DFT results

chalcopyrite CuGaSe₂, n-type carriers by HSE06 + spin-orbit coupling → Seebeck coefficient at 900 K (doping 1e+18 per cm³) -369 μV/K, Seebeck coefficient at 900 K (doping 1e+19 per cm³) -186 μV/K, Seebeck coefficient at 900 K (doping 1e+20 per cm³) -68 μV/K
cubic Na3PSe4 (I-43m), electrons by r²SCAN + spin-orbit coupling → Seebeck coefficient at 900 K (doping 1e+18 per cm³) -558 μV/K, Seebeck coefficient at 900 K (doping 1e+19 per cm³) -361 μV/K, Seebeck coefficient at 900 K (doping 1e+20 per cm³) -176 μV/K